DFT results

Compound & Symmetry & Functional & Result \\
\hline
sodium thallium cobalt fluoride Na₃Tl₃CoF₈ & R3̄m & r2SCAN+U & in-plane (ab) hole effective mass 28 m_e; c-axis hole effective mass 12 m_e \\
cesium rhodium lead hydride CsRhPbH₆ & P3m1 & r2SCAN & in-plane (ab) hole effective mass 2.7 m_e; c-axis hole effective mass 3.0 m_e \\
Hg2SiF6 & P-1 & r2SCAN+rVV10 & hole effective mass mh* at 18° to the [011̄] axis 1.4 m_e; hole effective mass mh* at 21° to the [111] axis 3.4 m_e; hole eff. mass (19° from a) 6.2 m_e \\
thallium mercury neptunium bromide Tl₂HgNpBr₆ & R3 & r2SCAN+rVV10 & in-plane (ab) hole effective mass 4.0 m_e; c-axis hole effective mass 1.0 m_e \\
Ba5In2P6 & Pbam & r2SCAN+rVV10 & c-axis hole effective mass 0.34 m_e; hole eff. mass (b direction) 1.8 m_e; effective hole mass parallel to a 34 m_e \\
SrSI & C2/m & r2SCAN+rVV10 & mh* (11° from c*) 1.4 m_e; hole eff. mass (11° from a) 2.0 m_e; hole eff. mass (b direction) 2.2 m_e \\
C₆H₁₀CdN₄O₈S₂ & P2₁/c & r2SCAN+rVV10 & c-axis hole effective mass 2.0 m_e; hole eff. mass (b direction) 11 m_e; effective mass of holes normal to the (100) plane 24 m_e \\
NaTl3Zn2F8 & P-3m1 & r2SCAN & in-plane (ab) hole effective mass 3.6 m_e; c-axis hole effective mass 5.2 m_e \\
TaPrNaKO₅ & P4/nmm & r2SCAN & in-plane (ab) hole effective mass 1.3 m_e \\
manganese vanadium oxide MnV₂O₅ & Cmcm & r2SCAN+U & c-axis hole effective mass 5.1 m_e; hole eff. mass (b direction) 5.5 m_e; effective hole mass parallel to a 6.8 m_e \\
C₂H₄Ba₂F₂O₆S₂ & P2₁/c & r2SCAN+rVV10 & hole eff. mass (b direction) 6.3 m_e; hole mass 2° off the c-axis 7.0 m_e \\
Rb4MnBr6 & R-3c & r2SCAN+U+rVV10 & in-plane (ab) hole effective mass 5.2 m_e; c-axis hole effective mass 4.9 m_e \\